Calculated properties

According to DD-RSH-CAM, ruthenium replacing cadmium (Ru_Cd) in zinc-blende cadmium(II) telluride (F-43m) has a Franck-Condon shift dFC for capture of a hole by a center of charge -1 of 0.23 eV, a ⟨ħω⟩ (h⁺ capture, initial q = -1) of 15 meV and a lower bound on the Huang–Rhys factor S for hole capture in charge state -1 of 15.3. According to HSE06 hybrid DFT, tungsten in an interstitial position (W_i) in 4H-carborundum has a Franck-Condon shift dFC for capture of a hole by a center of charge 0 of 0.41 eV, a ⟨ħω⟩ (h⁺ capture, initial q = 0) of 77 meV, a lower bound on the Huang–Rhys factor S for hole capture in charge state 0 of 5.3, a classical barrier height Eb for nonradiative h⁺ capture at q = 0 of 1.39 eV and a 300 K emission peak width (FWHM) for capture of a VBM hole by the 0 charge state of 0.44 eV.